Computed values

formula & space group & case & method & magnetic moment [μB per atom] \\
\hline
Ag-In compound Ag$_{4}$In$_{3}$ & #139 & - & DFT-r2SCAN & 0.0 \\
Ta-Ru-Co-Ga compound TaRuCoGa & #216 & (111)-plane biaxial strain: +2%, cell clamped out of plane & OFR2 & 0.3 \\
SrY3HfN5 & C2/m & - & DFT-r2SCAN & 0.0 \\
Fe$_{2}$(SeO$_{3}$)$_{3}$ (ferric selenite) & #176 & - & r²SCAN+U & 0.0 \\